Computed values

At the LDA level, GaZn2Ag (space group R3m) shows a unit cell volume (hexagonal axes) of 181.5 Å³, a number of atoms in the cell of 12 and a volume per atom of 15.13 Å³.